## MoPt3 (Pmmm)
PBEsol+DMFT results
largest long-lived d-shell local moment in the paramagnetic state: 0.155 μB
maximum instantaneous local moment of a d shell: 1.785 μB
quasiparticle mass enhancement: 1.069

## trigonal Ni2In3(01-11)/chalcopyrite CuInTe2(110) junction
r2SCAN+rVV10 results
minimum interfacial distance: 2.48 Å
interface dipole potential step ΔV: -0.19 eV

## RhSn2(101) slab (I4/mcm), 8.5 Å thick layer
r2SCAN meta-GGA results
γ_surf: 0.83 J m-2

## C4H5N3O2 (P1)
HSE06+D3 results
calculated minimum direct band gap: 3.388 eV
directional harmonic mean hole mass ⟨1/mh*⟩⁻¹: 1.652 m₀

## Ca4Nb2O9 (P2_1/c), v_Ca^0 defect, Wyckoff position 4e at (0.38, 0.02, 0.07), Ca-rich limit
r2SCAN meta-GGA results
energy of formation: 8.87 eV

## SrAmVO4 (I4mm)
r2SCAN+U results
calculated band gap Eg: 0.00 eV

## Hg2CdTeSe2 (Cmc2_1)
r2SCAN + SOC results
remark: The undoped crystal's own electrons and holes change the coefficient by 10 μV/K or more up to 10¹⁹ per cm³ at 300 K, up to 10²⁰ at 600 K and up to 10²⁰ at 900 K, and the second set's often at heavier doping and lower temperature too. Those values, of which some even have their sign reversed, hang on the gap, and on giving electrons and holes the same relaxation time. r2SCAN usually makes a gap too narrow. HSE06 gives these bands a gap of 0.29 eV
Seebeck coefficient S (undoped, DOS scattering, 300 K): -51 uV/K
Seebeck coefficient S (undoped, DOS scattering, 600 K): -40 uV/K
Seebeck coefficient S (undoped, DOS scattering, 900 K): -37 uV/K

## ScFe3Si2(001) slab (Pmmn)
r2SCAN meta-GGA results
electron work function: 3.25 eV